Formula  Space group  Theory  Remark  Result
monoclinic VTaSrO6  P2_1/c  DFT (r2SCAN)  -  unit cell volume 512.3 Å³; number of formula units Z 4
orthorhombic In4Cu2LuY  Amm2  hybrid DFT (HSE06)  -  unit cell volume (Z = 2) 341.6 Å³; volume per atom 21.35 Å³
Pd4Mg3Al  Im-3m  TPSS  -  unit cell volume 245.8 Å³; number of formula units Z 2
tetragonal GaBe2Ru2  P4/mbm  DFT (r2SCAN)  -  unit cell volume (10 atoms) 110.1 Å³
tetragonal AlYN2  P4/mmm  PET-OMat-S (machine-learned potential)  -  unit cell volume 48.87 Å³; number of formula units Z 1
cubic Kr  Im-3m  r2SCAN+D4  -  unit cell volume (2 atoms) 96.03 Å³; volume per atom 48.02 Å³
orthorhombic ordered Mg1.5Zn0.5Au  Cmmm  PET-OMat-S (machine-learned potential)  -  unit cell volume (12 atoms) 215.5 Å³
InAl2PAs2  Immm  hybrid DFT (HSE06)  -  unit cell volume (Z = 2) 226.6 Å³; volume per atom 18.88 Å³
orthorhombic ReW2TaSe8  Pmm2  r2SCAN+D3(BJ)  -  unit cell volume 246.1 Å³; number of formula units Z 1
tetragonal PbMgCs2Te4  I-42m  MS-B86bl  -  unit cell volume 705.7 Å³; number of atoms in the cell 16
NiRuCu3  Imm2  HISS  -  unit cell volume (Z = 2) 118.5 Å³
Co3Rh  Pm-3m  DFT (r2SCAN)  -  unit cell volume 47.56 Å³; number of atoms in the cell 4; volume per atom 11.89 Å³
monoclinic CdSiPAs  Cc  DFT (PBEsol)  -  unit cell volume 355.4 Å³; number of atoms in the cell 16
cubic AuW2Se4  Fd-3m  DFT (r2SCAN)  doubtful: the cells may be in different spin or electronic states, so their differences needn't come from the stated change  unit cell volume 1215 Å³; number of atoms in the cell 56
monoclinic Pr3SbSe3  C2  r2SCAN+rVV10  -  unit cell volume 759.4 Å³; number of atoms in the cell 28; volume per atom 27.12 Å³
trigonal Pt6EuB4  P-3m1  PBE+U  -  unit cell volume (11 atoms) 175.1 Å³
cubic In4Ni4Ca3  I-43m  DFT (r2SCAN)  -  unit cell volume 463.5 Å³; number of formula units Z 2
TiSi2P4  R3m  DFT (r2SCAN)  -  unit cell volume (hexagonal axes, 21 atoms) 418.1 Å³
hexagonal Al3AgTi2  P6_3/mmc  EAM (force field)  doubtful: it relaxed to a cell whose proportions differ from the given one's by over 8%  unit cell volume 210.2 Å³; number of formula units Z 2
trigonal Te  P3_121  vdW-DF2  -  unit cell volume (3 atoms) 124.1 Å³
orthorhombic Pd2Se3  Cmcm  r2SCAN+rVV10  -  unit cell volume 456.6 Å³; number of formula units Z 4
CaSc2TiO6  R3  MS-PBEl  -  unit cell volume (hexagonal axes, 30 atoms) 367.7 Å³; volume per atom 12.26 Å³
tetragonal AlRh2Ti  P4/mmm  DFT (r2SCAN)  -  unit cell volume (4 atoms) 56.05 Å³
hexagonal Rb2Te  P6_3/mmc  r2SCAN+rVV10  -  unit cell volume 249.2 Å³; number of atoms in the cell 6
trigonal PdNaKCl6  P312  r2SCAN+rVV10  -  unit cell volume 249.1 Å³; number of formula units Z 1; volume per atom 27.68 Å³
rhombohedral Sc2GeSe  R-3m  r2SCAN+rVV10  -  unit cell volume (hexagonal axes, 12 atoms) 248.3 Å³
Cu3AsTe2Se2  C2  HSE03  -  unit cell volume 386.2 Å³; number of formula units Z 2
tetragonal CuNi2Zr3  P4/mmm  EAM (force field)  -  unit cell volume 95.02 Å³; number of atoms in the cell 6; volume per atom 15.84 Å³
triclinic V12PtMg5O36  P-1  DFT (r2SCAN)  -  unit cell volume 619.4 Å³; number of atoms in the cell 54; volume per atom 11.47 Å³
trigonal Ga2Al2Sr  P-3m1  PET-MAD-S 1.6 (machine-learned potential)  -  unit cell volume (5 atoms) 119.8 Å³; volume per atom 23.95 Å³
monoclinic ordered Mg0.5CdZn0.5CoO3  Cm  PET-OMat-S (machine-learned potential)  -  unit cell volume (24 atoms) 329.8 Å³
chalcopyrite InAgTe2  -  r2SCAN+D4  -  unit cell volume 537.7 Å³; number of formula units Z 4